Simulation summary

r²SCAN predicts that CaCF (space group C2/m, no. 12) has a carbon 2p occupation number per atom of 3.1, a barycentre of the filled part of the C 2p band referenced to the valence band edge Ev of -1.35 eV, a fluorine 2p occupation number per atom of 5.8 and a barycentre of the filled part of the F 2p band referenced to the valence band edge Ev of -4.38 eV. r²SCAN gives CuAu3 (space group I4/mmm, no. 139) a copper 3d occupation number per atom of 9.8, a Cu 3d-band center vs. EF (occupied states) of -2.33 eV, a gold 5d occupation number per atom of 9.8 and an Au 5d-band center vs. EF (occupied states) of -4.57 eV. r²SCAN predicts that LiRaGaF6 (space group P312, no. 149) has a gallium 4s occupation number per atom of 0.4, a barycentre of the filled part of the Ga 4s band referenced to the valence band edge Ev of -4.33 eV, a gallium 4p occupation number per atom of 0.6, a barycentre of the filled part of the Ga 4p band referenced to the valence band edge Ev of -2.59 eV, a fluorine 2p occupation number per atom of 5.7 and a barycentre of the filled part of the F 2p band referenced to the valence band edge Ev of -1.18 eV. r²SCAN predicts that TaMoGaC (space group P-3m1, no. 164) has a gallium 4p occupation number per atom of 2.2, a Ga 4p-band center vs. EF (occupied states) of -3.61 eV, a carbon 2p occupation number per atom of 3.2 and a C 2p-band center vs. EF (occupied states) of -5.59 eV. r²SCAN predicts that Sr2Cu3Si5 (space group Ibam, no. 72) has a copper 3d occupation number per atom of 9.7, a Cu 3d-band center vs. EF (occupied states) of -3.73 eV, a silicon 3p occupation number per atom of 3.2 and a Si 3p-band center vs. EF (occupied states) of -3.51 eV. r²SCAN predicts that Sc3Au4Si4 (space group Immm, no. 71) has a scandium 3d occupation number per atom of 1.9, a Sc 3d-band center vs. EF (occupied states) of -2.38 eV, a gold 5d occupation number per atom of 9.6, an Au 5d-band center vs. EF (occupied states) of -6.06 eV, a silicon 3p occupation number per atom of 3.3 and a Si 3p-band center vs. EF (occupied states) of -4.01 eV. r2SCAN+rVV10 gives Rb3Bi3ZrS8 (space group R-3m) a rubidium 4p occupation number per atom of 6.0, a barycentre of the filled part of the Rb 4p band referenced to the valence band edge Ev of -10.54 eV, a bismuth 6s occupation number per atom of 2.0, a barycentre of the filled part of the Bi 6s band referenced to the valence band edge Ev of -9.64 eV, a bismuth 6p occupation number per atom of 2.1 and a zirconium 4d occupation number per atom of 2.5. r²SCAN predicts that YSc5In4 (space group P4/mmm, no. 123) has an yttrium 4d occupation number per atom of 2.3, an Y 4d-band center vs. EF (occupied states) of -0.96 eV, a scandium 3d occupation number per atom of 1.8, a Sc 3d-band center vs. EF (occupied states) of -1.33 eV, an indium 5s occupation number per atom of 1.2 and an In 5s-band center vs. EF (occupied states) of -5.93 eV.